Q: What does r2SCAN+U give for FeB4O7 (P21/m)?
A: The cell volume V (Z = 2) is 184.8 Å³.